{"formula": "Ag2CoGaF7", "sg": "Imma", "xc": "r2SCAN+U", "E_hull [meV per atom]": 8, "calculated density [g/cm³]": 5.47}
{"formula": "TlCuHfS3", "sg": "Cmcm", "xc": "r²SCAN", "E_hull [meV per atom]": 0.0, "atomisation energy per atom [eV/atom]": 4.70, "calculated density [g/cm³]": 7.00, "energy of formation including the spin-orbit interaction [eV/atom]": -1.137}